DFT results

barium mercury chromium oxide Ba3HgCrO6 in #15; PBE+U (remark: another spin order may be lower); magnetic moment per formula unit: 2.00 μB
intermetallic MnNi2 in #12; r²SCAN (remark: not the ground state); total magnetic moment: 5.03 μB/formula unit
Ba3Al2Sb4 in Pnma; HSEsol; total spin moment per formula unit: 0.00 μB
Cr2Si in C2/m; r²SCAN; net moment m per formula unit: 0.00 μ_B
intermetallic Gd3Co2Zn in #123; r²SCAN (remark: another spin order may be lower); total spin moment: 23.25 μB per formula unit
intermetallic Mn8CoNi3Al4 in #215; HSE (remark: doubtful); magnetic moment per formula unit: 5.24 μB
scandium titanium molybdenum oxide Sc17TiMo3O36 in #1; r²SCAN (remark: the magnetic order is undecided); magnetic moment per formula unit: 1.00 μB
RbInS2 in C2/c; r2SCAN+rVV10; total spin moment: 0.00 μB/formula unit
francium zinc fluoride Fr3Zn2F8 in #166; r²SCAN; total magnetic moment per formula unit: 1.00 μB
intermetallic Pd7Be in #155; r²SCAN; total magnetic moment per formula unit: 0.00 μB
NiPtRh2O6 in R3; r2SCAN+U (remark: the magnetic order is undecided); M_tot: 0.00 μB per formula unit
Zr5O2N in #15; r²SCAN; net moment per formula unit: 0.00 μB
iron gallium carbide Fe2GaC in #194; SCAN (remark: not the ground state); total magnetic moment: 3.06 μB/formula unit
SrCuZn(PO4)2 in #2; r2SCAN+U+rVV10 (remark: the magnetic order is undecided); total magnetic moment per formula unit: 0.00 μB
BiScS3 in Pnma; r2SCAN+rVV10; net magnetic moment: 0.00 μB/formula unit
KAc2SbTe5 in #25; r2SCAN+rVV10; total magnetic moment per formula unit: 0.00 μB
Gd2EuO3 in Imm2; GGA-PBE; magnetic moment: 0.00 μB per formula unit
hafnium ruthenium germanide Hf2RuGe2 in #65; r²SCAN; magnetic moment: 0.00 μB per formula unit
intermetallic Hf6Ni7Be16 in #225; r²SCAN; magnetic moment per formula unit: 0.00 μB
intermetallic TiNbFe4 in #216; r²SCAN; net magnetic moment: 7.3 μB/formula unit
Rb2Po2O5 in #32; r²SCAN; total spin moment: 0.00 μB/formula unit
Na2PtF6 (sodium hexafluoroplatinate(IV)) in #150; r²SCAN; total spin moment per formula unit: 0.00 μB
ThAsI in #166; r2SCAN+D4; net moment: 0.00 μB/formula unit
Rb3Li2Mn3O8 in C2/m; r2SCAN+U (remark: the magnetic order is undecided); net magnetic moment: 2.00 μB/formula unit
barium copper fluoride BaCuF6 in #166; GGA-PBEsol (remark: doubtful); magnetic moment: 1.00 μB/formula unit
low-cristobalite aluminum orthophosphate in #20; r²SCAN; net magnetic moment: 0.00 μB/formula unit
lithium palladium iron fluoride LiPdFeF6 in #163; r²SCAN; total spin moment: 3.00 μB per formula unit
Bi7GaTi16O44 in P1; r2SCANh; net moment: 0.00 μB/formula unit
thorium silicide Th3Si2 in #127; r2SCAN-L; magnetic moment: 0.00 μB/formula unit
lutetium hafnium tantalum oxide LuHf2TaO8 in #42; r²SCAN; net moment per formula unit: 0.00 μB
NaFePb2O6 in R3; r²SCAN (remark: another spin order may be lower); total magnetic moment: 2.99 μB/formula unit
intermetallic Mn2Fe3Pt2Ni3 in #123; r²SCAN (remark: not the ground state); magnetic moment per formula unit: 19.26 μB